Simulation summary

DFT-r2SCAN predicts that CaCu2AlSi in Imm2 has a formation energy relative to the convex hull of 69 meV atom⁻¹, a cohesive energy Ec of 3.97 eV per atom, a total density of states (TDOS) at EF of 0.37 per eV per atom, an unrenormalised electronic heat capacity coefficient of 4.40 mJ/(mol K²) and a crystal density of 4.36 g/cc.